First-principles data

According to PBE0, LuBO3 [Cmcm, No. 63] has an enthalpy of formation of -3.09 eV per atom.